First-principles data

CaAu₂Si₂ in I4/mmm | HSE06 | calculated band gap 0.0 eV
As₂SO₆ in P2₁2₁2, free holes | HSE06 + spin-orbit coupling | Seebeck coefficient at 900 K (doping 1e+18 per cm³) 714 μV/K | Seebeck coefficient at 900 K (doping 1e+19 per cm³) 515 μV/K | Seebeck coefficient at 900 K (doping 1e+20 per cm³) 320 μV/K | Seebeck coefficient at 900 K (doping 1e+21 per cm³) 142 μV/K
ZrRhAs in F4̄3m | r2SCAN (remark: without LO-TO splitting) | highest zone-center phonon 222 cm-1
BaAgSb in P6₃/mmc, Sr-on-Ag substitution (Sr_Ag), Δμ at the growth limit of lowest defect ΔH_f | r2SCAN+rVV10 with HSE06 band edges | formation energy with Fermi level at valence band top (charge +1) 1.24 eV | formation energy with Fermi level at valence band top (charge 0) 1.70 eV | formation energy with Fermi level at valence band top (charge -1) 2.30 eV | formation energy with Fermi level at valence band top (charge -2) 3.12 eV | formation energy with Fermi level at valence band top (charge -3) 4.09 eV
amorphous O₆₆.₆₇Hf₁₆.₆₇Si₁₆.₆₇, Pb-on-Hf substitution (Pb_Hf), arithmetic mean over sites | HSE06 (remark: this method missed its lab check; a learned potential made the glass; only 3 of 6 sites gave a value) | vertical level above valence band (charge +1 to 0) 2.08 eV | vertical level below conduction band (charge +1 to 0) 3.84 eV
Ta₂WTe₆ in C2/m | r2SCAN+rVV10 | states at the Fermi level 0.27 per eV per atom
HfIrGa₂ in Cmcm | r2SCAN | quadrupole coupling size (Ga) 15.8 MHz | highest NQR line (Ga) 7.94 MHz
BaZnOSe in P3m1 | LDA | lowest optical phonon at the zone centre (negative if imaginary) 74.30 cm⁻¹